First-principles data

According to DFT-r2SCAN, A15 V₃Ir has a unscreened plasma energy of free electrons of 3.97 eV, a lowest plasmon of 10.73 eV, a plasmonic quality −ε1/ε2 at 633 nm of 0.11, a sunlight absorbed by an opaque piece of 34 %, a daylight through a 10 nm film of 11 % and a mean interband ε2 from 800 to 2500 nm of 61.

According to DFT-HSE06, Rb4Mo5O15(SeO3)2·2H2O (C2) has a theoretical band gap of 4.1 eV.

According to PET-OMat-S+D3(BJ) (machine-learned potential), rhombohedral Rb₃LuBr₆ (#148) has a bulk modulus of 13 GPa.

According to HSE06+SOC, holes in Ca4Al6O12S (I-43m) (remark: The holes are so heavy that they may hop rather than move in bands, which the calculation assumes) has a highest power factor over relaxation time (300 K) of 0.30 ×10¹⁰ W/(m K² s), a highest power factor over relaxation time (600 K) of 0.18 ×10¹⁰ W/(m K² s) and a highest power factor over relaxation time (900 K) of 0.13 ×10¹⁰ W/(m K² s).